Calculated properties

We ran r²SCAN+rVV10 on Bi<sub>2</sub>SSe<sub>2</sub> (space group Pnma, #62) and found that its D<sub>calc</sub> is 7.47 g/cm^3, its E<sub>hull</sub> (compound itself excluded from the hull) is 9 meV per atom and its cohesive energy per atom is 3.15 eV atom⁻¹.
When SrGeN2O8 (space group C2/m) is calculated with r2SCAN, the D<sub>calc</sub> is 4.084 g/cm^3, the mean NN distance is 1.507 Å, the lattice parameter along the a axis is 7.432 Å, the lattice constant b is 4.805 Å, the lattice constant c is 7.260 Å and the conventional unit-cell parameter β is 97.19 °.
We ran PBEsol on BiErPt (space group F-43m, #216) (under biaxial strain of -1% in the (001) plane) and found that its D<sub>calc</sub> is 13.02 g/cm^3, its mean NN distance is 2.871 Å, its shortest Er–neighbor distance in the first coordination shell is 2.871 Å, its maximum first-shell Er–neighbour separation r<sub>max</sub> is 2.871 Å and its ε<sub>⊥</sub> (normal to the (001) plane) is 0.908 %.
When CdGaSbTe (space group R3m, #160) is calculated with r2SCAN, the D<sub>calc</sub> is 5.62 g/cm^3, the E<sub>hull</sub> (compound itself excluded from the hull) is 43 meV per atom and the cohesive energy per atom is 2.53 eV atom⁻¹.
We ran HSE06+D3 on SnTeS4 (space group P-1) (P-1 order with 50% unlike pairs) and found that its D<sub>calc</sub> is 4.153 g/cm^3, its mean NN distance is 2.475 Å, its lattice parameter along the a axis is 8.338 Å, its lattice constant b is 8.476 Å and its lattice constant c is 9.831 Å.
We ran r2SCAN on Pb2CrO5 (space group C2/m) and found that its D<sub>calc</sub> is 6.98 g/cm^3, its E<sub>hull</sub> (compound itself excluded from the hull) is -30 meV per atom and its cohesive energy per atom is 4.59 eV atom⁻¹. In the lab, it shows a density of 7.073 g/cm³ (phoenicochroite, from unit cell, X-ray).
When amorphous La29Hf26Al24Zr21 oxynitride with 6% N is calculated with r²SCAN+rVV10 (remark: a learned potential made the glass), the material density is 6.346 g/cm^3, the E-modulus is 116.447 GPa, the cation coordination number (mean) is 6.053, the average bond length d<sub>avg</sub> is 2.196 Å and the E<sub>form</sub> is -3.492 eV atom⁻¹.
When Bi3O5 (space group C2/m) is calculated with r²SCAN+rVV10, the D<sub>calc</sub> is 9.25 g/cm^3, the E<sub>hull</sub> (compound itself excluded from the hull) is 71 meV per atom, the cohesive energy per atom is 3.92 eV atom⁻¹ and the DOS at the Fermi level is 0.09 per eV per atom.